Simulation summary

Compound; Symmetry; Method; Result
Tl3TaS4; No. 217; r2SCAN meta-GGA; "density 6.59 g/cm³; energy above competing phases -54 meV/atom; cohesive energy 4.07 eV/atom"
UZrO4; No. 123; r2SCAN meta-GGA; "density 8.85 g/cm³; cohesive energy 7.36 eV/atom"